1. antiperovskite Ca3PbO (Pm-3m): PBEsol unit-cell volume 110.9 Å³, number of atoms in the cell 5